Within r²SCAN, AgSnO(PO4) in C2/c is found to have an energy above hull of 30 meV/atom, a cohesive energy of 4.76 eV/atom, a density of 5.64 g/cm³ and a formation energy with spin-orbit coupling of -1.790 eV/atom. La2SnF8 in #12 was studied in r²SCAN, where its energy above hull equals 64 meV/atom, its cohesive energy equals 5.52 eV/atom, its density equals 5.79 g/cm³ and its formation energy with spin-orbit coupling equals -3.868 eV/atom. RbPuTe4 in #125 was studied in r2SCAN+rVV10, where its energy above hull equals 0.0 meV/atom, its cohesive energy equals 3.43 eV/atom, its density equals 6.48 g/cm³ and its formation energy with spin-orbit coupling equals -0.984 eV/atom. La2Cu2O5 in #15 was studied in r2SCAN+U, where its energy above hull equals 27 meV/atom and its density equals 6.90 g/cm³. Rb4AgCl6 in P4/mnc was studied in r2SCAN+rVV10, where its energy above hull equals 35 meV/atom, its cohesive energy equals 3.14 eV/atom and its density equals 3.37 g/cm³. Within r2SCAN+rVV10, NH4Li(NH3)4PNH2S3·NH3 in #2 is found to have an energy above hull of 0.0 meV/atom, a cohesive energy of 3.41 eV/atom and a density of 1.36 g/cm³. Within r2SCAN+rVV10, C7H3AgN2O2S in #14 is found to have an energy above hull of 300 meV/atom, a cohesive energy of 5.26 eV/atom and a density of 2.69 g/cm³. CaRhTeO6 in #163 was studied in r²SCAN, where its energy above hull equals 16 meV/atom, its cohesive energy equals 4.59 eV/atom, its density equals 5.22 g/cm³ and its formation energy with spin-orbit coupling equals -1.606 eV/atom.